Rb2H2TeSe (C2/m); r2SCAN+rVV10; formation energy -0.74 eV/atom
L12 ScAl3, (111) plane strained biaxially by +1.6%; PBEsol; volume 17.3 Å³/atom
thortveitite-type Zn2V2O7; PBEsol; shortest distance between two atoms 1.701 Å
GaB3As4 (P-43m); PBEsol; bulk modulus 115 GPa